First-principles data

At the r2SCAN+rVV10 level, a WS2/WSTe van der Waals heterostructure shows an interface binding energy of 18.5 meV/Å^2, a d_int of 3.69 Å and an interface dipole energy of 0.105 eV.